| Compound | Symmetry | System | Theory | Remark | Result |
|---|---|---|---|---|---|
| MgHgTe2 | I-42d | Gd on Hg's site | HSE06 | 4f levels left out | charge-state transition level (+/0) referenced to the VBM 1.62 eV; charge-state transition level (+/0) under the CBM 0.01 eV |
| Si2SeS3 | Cm | Se on S's site, site 2a at 0.62 0 0.32 | r2SCAN+rVV10 with HSE06 band edges | - | charge-state transition level (+/0) referenced to the VBM 0.19 eV; charge-state transition level (+/0) under the CBM 3.30 eV |
| α-bismuth sesquioxide | P21/c, no. 14 | Bi(i) | r2SCAN with HSE06 band edges | - | charge-state transition level (3+/2+) referenced to the VBM 1.92 eV; charge-state transition level (3+/2+) under the CBM 1.45 eV; charge-state transition level (2+/+) referenced to the VBM 1.97 eV; charge-state transition level (2+/+) under the CBM 1.40 eV; charge-state transition level (+/-) referenced to the VBM 2.33 eV; charge-state transition level (+/-) under the CBM 1.04 eV |
| delafossite CuAlO2 | R-3m | Al vacancy | r2SCAN with HSE06 band edges | further charges may be stable | charge-state transition level (-/2-) referenced to the VBM 0.54 eV; charge-state transition level (-/2-) under the CBM 2.94 eV; charge-state transition level (2-/3-) referenced to the VBM 0.92 eV; charge-state transition level (2-/3-) under the CBM 2.56 eV |
| A-lanthanum sesquioxide | - | Pt(La) | HSE06 | - | charge-state transition level (2+/+) referenced to the VBM 0.78 eV; charge-state transition level (2+/+) under the CBM 4.50 eV; charge-state transition level (+/-) referenced to the VBM 1.72 eV; charge-state transition level (+/-) under the CBM 3.56 eV |
| La18.18Si18.18O63.64 glass | - | Al(La), site-averaged | HSE06 | this method failed its lab check; a learned potential made the glass | charge-state transition level (+/0) referenced to the VBM 0.95 eV; charge-state transition level (+/0) under the CBM 4.88 eV |
| rhodium diarsenide | P21/c, no. 14 | Si(As), Wyckoff position 4e at (0.16, 0.13, 0.82) | r2SCAN with HSE06 band edges | - | charge-state transition level (0/-) referenced to the VBM 0.01 eV; charge-state transition level (0/-) under the CBM 0.72 eV |
| caesium hexafluorohafnate | P-3m1, no. 164 | Sc(Hf) | r2SCAN with HSE06 band edges | further charges may be stable | charge-state transition level (0/-) referenced to the VBM 3.51 eV; charge-state transition level (0/-) under the CBM 6.07 eV |
| ScSbSe3 | R3m, no. 160 | V(Sb) | HSE06 | further charges may be stable | charge-state transition level (0/-) referenced to the VBM 0.01 eV; charge-state transition level (0/-) under the CBM 1.23 eV; charge-state transition level (-/2-) referenced to the VBM 0.04 eV; charge-state transition level (-/2-) under the CBM 1.20 eV; charge-state transition level (2-/3-) referenced to the VBM 0.09 eV; charge-state transition level (2-/3-) under the CBM 1.15 eV |
| Sr2Bi2O5 | P21/m, no. 11 | Sn(Bi), Wyckoff position 2e at (0.62, 0.25, 0.04) | HSE06 | - | charge-state transition level (+/-) referenced to the VBM 2.03 eV; charge-state transition level (+/-) under the CBM 1.18 eV |
| KAuS5 | Ibam | S vacancy, site 16k at 0.21 0.18 0.11 | DD-RSH-CAM | From another starting structure this defect rearranged the whole cell, so a lower form exists, its energies are upper limits, and its levels may be wrong | charge-state transition level (+/0) referenced to the VBM 0.41 eV; charge-state transition level (+/0) under the CBM 2.87 eV |
| CuInSiS4 | I-4, no. 82 | Mg(In) | r2SCAN with HSE06 band edges | further charges may be stable | charge-state transition level (0/-) referenced to the VBM 0.52 eV; charge-state transition level (0/-) under the CBM 2.19 eV |
| Zn3BeO4 | Pmn21, no. 31 | V(Be) | HSE06 | - | charge-state transition level (-/2-) referenced to the VBM 1.63 eV; charge-state transition level (-/2-) under the CBM 1.86 eV |
| Ca6Bi2AsP | P21/c, no. 14 | C(Bi) | r2SCAN+rVV10 with HSE06 band edges | - | charge-state transition level (3+/2+) referenced to the VBM 0.02 eV; charge-state transition level (3+/2+) under the CBM 1.35 eV; charge-state transition level (0/-) referenced to the VBM 0.78 eV; charge-state transition level (0/-) under the CBM 0.59 eV |
| Nb28.57O71.43 glass | - | H(O), site-averaged | r2SCAN | the same calculation in HSE06 failed its lab check; a learned potential made the glass | charge-state transition level (+/0) referenced to the VBM 3.16 eV; charge-state transition level (0/-) referenced to the VBM 3.01 eV; charge-state transition level (+/-) referenced to the VBM 3.05 eV |
| MgSn2O5 | Cmcm, no. 63 | Sn(i) | DD-RSH-CAM | further charges may be stable | charge-state transition level (4+/2+) referenced to the VBM 3.14 eV; charge-state transition level (4+/2+) under the CBM 2.09 eV; charge-state transition level (2+/+) referenced to the VBM 5.04 eV; charge-state transition level (2+/+) under the CBM 0.19 eV; charge-state transition level (+/0) referenced to the VBM 5.18 eV; charge-state transition level (+/0) under the CBM 0.05 eV |
| paralaurionite (lead chloride hydroxide) | - | V(H) | r2SCAN+rVV10 with HSE06 band edges | further charges may be stable | charge-state transition level (0/-) referenced to the VBM 0.89 eV; charge-state transition level (0/-) under the CBM 2.90 eV |
| TlPt2Se3 | P-3m1, no. 164 | Br(Se) | r2SCAN with HSE06 band edges | further charges may be stable | charge-state transition level (+/0) referenced to the VBM 0.59 eV; charge-state transition level (+/0) under the CBM 0.40 eV |
| YP5O14 | C2/c | interstitial H | HSE06 | - | charge-state transition level (+/-) referenced to the VBM 4.01 eV; charge-state transition level (+/-) under the CBM 3.49 eV |
| Ga2AlN3 | Imm2, no. 44 | V(Ga) | HSE06 | further charges may be stable | charge-state transition level (2-/3-) referenced to the VBM 2.64 eV; charge-state transition level (2-/3-) under the CBM 1.12 eV |
| LuBiO3 | Pnma, no. 62 | H(i) | r2SCAN with HSE06 band edges | - | charge-state transition level (+/-) referenced to the VBM 2.54 eV; charge-state transition level (+/-) under the CBM 1.42 eV |
| Na2PtSe2 | Cmc21, no. 36 | Mg(Na), site 4a: 0 0.06 0 | r2SCAN with HSE06 band edges | - | charge-state transition level (+/-) referenced to the VBM 1.57 eV; charge-state transition level (+/-) under the CBM 0.25 eV |
| NaVO2F2 | P21 | Mg on Na's site | HSE06 | further charges may be stable | charge-state transition level (+/0) referenced to the VBM 2.64 eV; charge-state transition level (+/0) under the CBM 1.22 eV |
| amorphous InGaZnO4 | - | Al on Ga's site, mean over sites | HSE06 | this method failed its lab check; a learned potential made the glass | charge-state transition level (+/0) referenced to the VBM 0.38 eV; charge-state transition level (+/0) under the CBM 2.31 eV |
| HT-clinoenstatite magnesium metasilicate | - | V(Mg), Wyckoff position 4e at (0, 0.74, 0.25) | r2SCAN with HSE06 band edges | - | charge-state transition level (-/2-) referenced to the VBM 2.81 eV; charge-state transition level (-/2-) under the CBM 3.77 eV |
| CdZn3Se4 | P-4m2, no. 115 | Se(Cd) | r2SCAN+rVV10 with HSE06 band edges | - | charge-state transition level (-/2-) referenced to the VBM 1.70 eV; charge-state transition level (-/2-) under the CBM 0.40 eV |
| SnO | Pmn21 | Gd on Sn's site | HSE06 | 4f levels left out | charge-state transition level (+/0) referenced to the VBM 2.04 eV; charge-state transition level (+/0) under the CBM 0.04 eV |
| Tl3BSe3 | P21/m | B vacancy | r2SCAN+rVV10 with HSE06 band edges | further charges may be stable | charge-state transition level (+/-) referenced to the VBM 0.32 eV; charge-state transition level (+/-) under the CBM 0.91 eV; charge-state transition level (-/3-) referenced to the VBM 0.62 eV; charge-state transition level (-/3-) under the CBM 0.61 eV |
| δ′-strontium metasilicate | P21/c, no. 14 | V(Si), Wyckoff position 4e at (0.16, 0.09, 0.41) | r2SCAN with HSE06 band edges | - | charge-state transition level (2+/+) referenced to the VBM 0.35 eV; charge-state transition level (2+/+) under the CBM 6.16 eV; charge-state transition level (+/0) referenced to the VBM 1.23 eV; charge-state transition level (+/0) under the CBM 5.28 eV; charge-state transition level (0/-) referenced to the VBM 2.12 eV; charge-state transition level (0/-) under the CBM 4.39 eV |
| monoclinic diarsenic tritelluride | - | Ni(As), 4i position, fractional coordinates 0.29, 0, 0.86 | r2SCAN+rVV10 with HSE06 band edges | - | charge-state transition level (+/0) referenced to the VBM 0.29 eV; charge-state transition level (+/0) under the CBM 0.47 eV; charge-state transition level (0/-) referenced to the VBM 0.42 eV; charge-state transition level (0/-) under the CBM 0.34 eV |
| β-calcium orthosilicate | P21/c, no. 14 | V(O), Wyckoff position 4e at (0.15, 0.17, 0.14) | DD-RSH-CAM | - | charge-state transition level (2+/0) referenced to the VBM 5.23 eV; charge-state transition level (2+/0) under the CBM 3.32 eV; charge-state transition level (0/-) referenced to the VBM 7.75 eV; charge-state transition level (0/-) under the CBM 0.81 eV; charge-state transition level (-/2-) referenced to the VBM 8.43 eV; charge-state transition level (-/2-) under the CBM 0.13 eV |
| K2LiAlH6 | R-3m | Mg on Li's site | HSE06 | - | charge-state transition level (+/0) referenced to the VBM 3.59 eV; charge-state transition level (+/0) under the CBM 0.10 eV |